* CsKCa2Sb2 (space group Pmmm): PET-MAD-S 1.6 (machine-learned potential) shear modulus (Hill average) 9.82 GPa, Young's modulus (Hill average) 25.38 GPa
* YAgTe2 (space group Fd-3m): hybrid DFT (HSE06) calculated band gap 1.6 eV
* MgTiVB6 (space group P-6m2): DFT (PBE) density 4.07 g/cm³, energy above competing phases 32 meV/atom, cohesive energy 6.13 eV/atom, states at Fermi level 0.28 per eV per atom
* NaMo2O6 (space group Fm-3m): DFT (r2SCAN) formation energy -2.1 eV per atom
* MgZnO2 (space group R-3m): DFT-LDA volume 9 Å³ per atom
* Cu2ZnTcO6 (space group P-1): DFT (r2SCAN) density 5.69 g/cm³, energy above competing phases 133 meV/atom, cohesive energy 4.38 eV/atom, states at Fermi level 0.19 per eV per atom
* TiSiO4 (space group F-43m), on the lattice of SnSiO4: hybrid DFT (HSE06) calculated band gap 5.3 eV
* MgCdZn2O4 (space group R3m), +1.5% biaxial strain in the (11-20) plane: DFT (PBEsol) volume 13 Å³ per atom
* Hg9Te5 (space group P3m1): DFT (r2SCAN) density 8.66 g/cm³, cohesive energy 1.20 eV/atom, states at Fermi level 0.19 per eV per atom
* Cs2Pd4In3 (space group P-3m1), (0001) surface: r2SCAN+rVV10 surface energy 0.1 J/m²
* LuPtHg (space group P63/mmc): DFT (r2SCAN) net magnetic moment 0.0 μB per atom
* Zr3Ru3GeAs2 (space group P-62m): DFT (r2SCAN) net magnetic moment 0.0 μB per atom